Compound	Space group	System	Theory	Result
cubic In2IrLi	Fm-3m	-	r²SCAN	interband ε2 (0.5 eV) 24; interband ε2 (0.75 eV) 28; interband ε2 (1 eV) 13; interband ε2 (1.25 eV) 6.1; interband ε2 (1.5 eV) 3.9; interband ε2 (2 eV) 7.6
triclinic C22H26N4O2S2	P-1	-	HSE	calculated least direct gap 3.65 eV; calculated band gap with spin-orbit coupling 3.65 eV
Zn4MnOS4	Cm	-	r²SCAN	mean phonon frequency (Zn) 152 cm-1; mean phonon frequency (Mn) 172 cm-1; mean phonon frequency (O) 387 cm-1; mean phonon frequency (S) 273 cm-1
cubic La3CdO	Pm-3m	-	r²SCAN	volume 26.3 Å³ per atom
tetragonal MoNbTa2	P4/mmm	-	r²SCAN	absorption of a small sphere in water (400 to 700 nm) 13 μm²/μm³; absorption of a small sphere in water (700 to 1350 nm) 4.8 μm²/μm³
monoclinic TiSiTe6	C2/m	-	r2SCAN+rVV10 shifted to the HSE06 gap	refractive index at 589 nm (along b) 3.26; refractive index at 589 nm (at 12° from c) 4.29; refractive index at 589 nm (at 26° from a) 4.02
Sc2AlSi	Amm2	-	r²SCAN	nearest neighbours (Al–Si) 2.49 Å; nearest neighbours (Sc–Si) 2.84 Å
Ba2EuSbO6	Fm-3m	-	HSE06, corrected for spin-orbit coupling	formation energy -2.56 eV per atom
monoclinic Sn2Fe2La2C	C2/m	tin-119 Mössbauer spectra	r²SCAN	isomer shift against CaSnO3 or SnO2 (Sn) 1.83 mm/s; quadrupole splitting (Sn) -1.47 mm/s; field gradient Vzz (Sn) 16.8 ×10²¹ V/m²; field gradient's asymmetry (Sn) 0.59
tetragonal BiYb2K2As	P4mm	-	r2SCAN+rVV10	mean Bader basin volume (K) 26.4 Å³; mean Bader basin volume (Yb) 21.1 Å³; mean Bader basin volume (Bi) 63.9 Å³; mean Bader basin volume (As) 54.2 Å³
sinoite (disilicon dinitride oxide)	-	complex formed by a substitutional boron impurity at the silicon site and the hydrogen interstitial	r²SCAN	metastable transition level above valence band (0/-1) 5.09 eV
tetragonal Al4Sr	I4/mmm	-	r²SCAN	root-mean-square Fermi velocity 8.22 10⁵ m/s; plasma frequency along a 5.06 eV; plasma frequency along b 5.06 eV; plasma frequency along c 2.43 eV
TiPdGe	P-62m	-	r²SCAN	mean phonon frequency (Ti) 196 cm-1; mean phonon frequency (Pd) 133 cm-1; mean phonon frequency (Ge) 192 cm-1
LiGdMnO3	Cmcm	-	r2SCAN+U	electron mass (along c) 0.25 m_e; electron mass (along a) 0.28 m_e
CrAgCs2Cl6 double perovskite	Fm-3m	-	r2SCAN+U+rVV10	distance to the next valence band of its spin 0.00 eV
orthorhombic RhLaCa2	Cmcm	(010) face, outermost layer La, subsurface 2 Ca	r²SCAN	outer atoms move out from slab middle (La) -0.01 Å